When Li$_{2}$MgS$_{2}$ (space group No. 164) is calculated with DFT-r2SCAN, the magnetic moment is 0.00 μB/formula unit.
When VCrB4 (space group Pmmm) is calculated with r²SCAN+rVV10 (remark: another spin order may be lower), the magnetic moment is 1.65 μB/formula unit.